Simulation summary

| compound | space group | case | theory | remark | result |
|---|---|---|---|---|---|
| TaK2F7 | Pnma | - | DFT (r2SCAN) | - | b-axis hole effective mass 11 mₑ |
| RuBe3 | P63/mmc | - | DFT (r2SCAN) | - | compression modulus 175 GPa |
| Pt3Pd4P2 | P-1 | - | DFT (r2SCAN) | - | elastic stiffness constant C24 6.7 GPa; elastic stiffness constant C25 -1.2 GPa; elastic stiffness constant C26 11.6 GPa; elastic stiffness constant C34 1.7 GPa; elastic stiffness constant C35 -1.8 GPa; elastic stiffness constant C36 6.0 GPa |
| Ba3Si4P6 | P2_1/m | electrons | HSE06 + SOC | - | thermopower S with 1e+18 carriers/cm³ at 600 K -541 μV/K; thermopower S with 1e+19 carriers/cm³ at 600 K -345 μV/K; thermopower S with 1e+20 carriers/cm³ at 600 K -163 μV/K; thermopower S with 1e+21 carriers/cm³ at 600 K -44 μV/K |
| Hf3Ca2S8 | C2/m | T/K = 300 | DFT (r2SCAN) | - | lattice thermal conductivity κL 3.7 W/m-K; lattice thermal conductivity κ_pure of isotopically pure material 3.7 W/m-K; lattice thermal conductivity at a grain size of 100 nm 2.1 W/m-K; lattice thermal diffusivity αL 2.3 mm²/s; constant-volume heat capacity 1.57 MJ/(m³ K); Cv-weighted anharmonic phonon linewidth as % of frequency 2.2 |
| Cu2BeGeS4 | I-42m | - | DFT (r2SCAN) | - | n (E ⊥ c) 2.746; index of refraction for c-polarized light 2.911 |
| Sc2S3O9 | P6_3/m | - | DFT (r2SCAN) | - | E_hull 107 meV per atom; cohesive energy 5.21 eV atom⁻¹; theoretical density 2.56 g cm⁻³ |
| Sn substituting for Ga at the Au(001)/β-Ga2O3(100) interface | - | at a coverage of 2.83 × 10¹⁴ atoms cm⁻² | DFT (r2SCAN) | a lone dopant may differ; an idealized interface; this method failed its lab check on Si and Ge | Schottky barrier height for electrons, φBn 0.57 eV; ΦBp 2.46 eV |
| 1T-PdSe2 | - | C2/m starting geometry | r²SCAN-L | - | DOS within ~0.2 eV of EF 0.404 states/eV per atom; average band velocity magnitude at EF 5.155 10⁵ m/s |
| NaSn2 | C2/m | - | DFT (r2SCAN) | - | band gap pressure coefficient -56.3 meV/GPa; computed change in band gap per unit volumetric strain 1.65 eV; computed direct-gap volume deformation potential aV -0.91 eV; modulus of hydrostatic compression 29.4 GPa |
| Th3Ce2O9 | I-4m2 | - | r²SCAN+U shifted to the HSE06 gap | - | computed absorption edge offset above Eg 0.03 eV; lowest photon energy with direct absorption coefficient α_dir ≥ 10 μm⁻¹ 2.37 eV; linear absorption coefficient (direct transitions, 589 nm) 2.7 per μm; ideal solar cell efficiency η (thickness L = 0.5 μm, direct absorption) 17.0 % |
| Sn4RhNi3Sr2 | P-4m2 | - | DFT (r2SCAN) | - | E_form -0.5 eV atom⁻¹ |
| MnCa2O3 | Immm | - | r²SCAN+rVV10 | - | E_form -2.8 eV atom⁻¹ |
| OsBr2Cl2 | Cmmm | - | r²SCAN+rVV10 shifted to the HSE06 gap | - | static index of refraction (electronic only) 2.42; electronic part of the relative permittivity (εel) 5.85; refractive index at 589 nm 2.79; optical anisotropy Δn in the long-wavelength limit 0.238; Δn at 589 nm 0.361; lowest photon energy with direct absorption coefficient α_dir ≥ 1 μm⁻¹ 2.01 eV |
| NpCsCl6 | R-3m | - | r²SCAN+rVV10 | - | energy separation to the next valence band of the same spin 0.22 eV |
| (NH4)2AlB5O10·4H2O | C222_1 | - | DFT (r2SCAN) | - | computed minimum vertical gap between the valence and conduction bands 5.77 eV |